V3W5 (#65); DFT (r2SCAN) (remark: doubtful); density of states N(E) averaged over approximately E_F ± 0.2 eV 0.608 states/eV per atom